Computed values

Calculations on Bi₂CSc₆ (Fm3̄m) with DFT-r2SCAN yield an average QTAIM charge of Sc of 1.10 e, an average QTAIM charge of C of -2.41 e and an average QTAIM charge of Bi of -2.10 e.
Calculations on As₂PdSr₃ (Pnma) with r2SCAN+rVV10 yield an average QTAIM charge of Sr of 1.36 e, an average QTAIM charge of Pd of -0.78 e and an average QTAIM charge of As of -1.65 e.
Calculations on BiGa₄In (F4̄3m) with DFT-r2SCAN yield an average QTAIM charge of In of 0.21 e, an average QTAIM charge of Ga of -0.06 e and an average QTAIM charge of Bi of 0.04 e.
Calculations on ordered CuGa₀.₅Al₀.₅S₂ (I4̄2m) with DFT-r2SCAN yield an average QTAIM charge of Cu of 0.53 e, an average QTAIM charge of Ga of 1.31 e, an average QTAIM charge of Al of 2.33 e and an average QTAIM charge of S of -1.17 e.
Calculations on HfSe₄V (C2/m) with r2SCAN+rVV10 yield an average QTAIM charge of Hf of 2.01 e, an average QTAIM charge of V of 1.43 e and an average QTAIM charge of Se of -0.86 e.
Calculations on Ga₂LaYZn₂ (P3m1) with DFT-r2SCAN yield an average QTAIM charge of La of 1.39 e, an average QTAIM charge of Y of 1.62 e, an average QTAIM charge of Zn of -0.55 e and an average QTAIM charge of Ga of -0.95 e.
With DFT-r2SCAN, we obtain for As₂NiTm₂ (P6₃/mmc) an average QTAIM charge of Tm of 1.72 e, an average QTAIM charge of Ni of -0.46 e and an average QTAIM charge of As of -1.49 e.
With r2SCAN+rVV10, we obtain for Ba₅In₄S₇Te₄ (Imm2) an average QTAIM charge of Ba of 1.49 e, an average QTAIM charge of In of 1.06 e, an average QTAIM charge of Te of -0.82 e and an average QTAIM charge of S of -1.20 e.
Calculations on Sr3RhZn3 (C2/m) with DFT-r2SCAN yield an average QTAIM charge of Sr of 1.26 e, an average QTAIM charge of Rh of -1.39 e and an average QTAIM charge of Zn of -0.79 e.
With DFT-r2SCAN, we obtain for Ti2MnIr (P4/mmm) an average QTAIM charge of Ti of 1.37 e, an average QTAIM charge of Mn of -1.06 e and an average QTAIM charge of Ir of -1.68 e.
Calculations on Rb2LaHgF8 (P-1) with DFT-r2SCAN yield an average QTAIM charge of Rb of 0.91 e, an average QTAIM charge of La of 2.37 e, an average QTAIM charge of Hg of 1.62 e and an average QTAIM charge of F of -0.73 e.
With DFT-r2SCAN, we obtain for Au₃Ga (Imm2) an average QTAIM charge of Au of -0.25 e and an average QTAIM charge of Ga of 0.76 e.